Simulation summary

CsKPdF6 (P3m1)
functional: DFT-r2SCAN
conduction-band effective mass: 8.70 m₀

C4H8AgNO4S2 (P21/c)
functional: r2SCAN+rVV10
44 component of the elastic stiffness tensor in Voigt notation: 3.8 GPa
55 component of the elastic stiffness tensor in Voigt notation: 9.6 GPa
66 component of the elastic stiffness tensor in Voigt notation: 8.1 GPa
15 component of the elastic stiffness tensor in Voigt notation: -1.9 GPa
25 component of the elastic stiffness tensor in Voigt notation: 0.1 GPa
35 component of the elastic stiffness tensor in Voigt notation: -0.7 GPa

Mg2Pd3Hg (Cmmm)
functional: DFT-r2SCAN
Im ε_inter at ħω = 0.5 eV: 83
Im ε_inter at ħω = 0.75 eV: 43
Im ε_inter at ħω = 1 eV: 26
Im ε_inter at ħω = 1.25 eV: 19
Im ε_inter at ħω = 1.5 eV: 16
Im ε_inter at ħω = 2 eV: 9.8

Zn7STe6 (R-3m)
functional: DFT-PBEsol
formation enthalpy: -0.19 eV/atom

SrMg5Si3 (Cmcm)
functional: DFT-r2SCAN
L* value: 79
color coordinate a*: -1
colour coordinate b*: -1
C*: 1

MoTe2 (P-6m2), Mo–Te antisite pair, charge: 0
functional: r2SCAN+rVV10
formation energy of a close antisite pair: 6.04 eV

CsNiPu2S4 (Cmcm)
functional: DFT-r2SCAN
density of states at the Fermi energy including spin-orbit interaction: 0.36 per eV per atom

Na2BeGeSe4 (I-4)
functional: r2SCAN shifted to the HSE06 gap
ordinary-ray index of refraction at a wavelength of 589 nm: 2.51
refractive index nc at 589 nm: 2.44

BaRh3Si2 (P6/mmm)
functional: DFT-r2SCAN
bandwidth of hyperbolic dispersion: 0.00 eV
mean imaginary part of the interband dielectric function from 800 to 2500 nm: 24

TiWO5 (P21)
functional: r2SCAN+rVV10
volumetric mass density: 6.60 g/cm³
E_compound − E_competing phases: 23 meV/atom
cohesive energy: 6.70 eV/atom

W2Cr3Si (R-3m)
functional: DFT-r2SCAN
zz component of the Si electric-field-gradient tensor in its principal axis system: -4.30 ×10²¹ V/m²
EFG asymmetry parameter η at the Si site: 0.00

β-NaGaO2
functional: DFT-r2SCAN
hull distance: 0.0 meV/atom
cohesive energy: 4.46 eV/atom
volumetric mass density: 3.95 g/cm³
measured: density 3.91 g/cm³ (β-NaFeO2 type)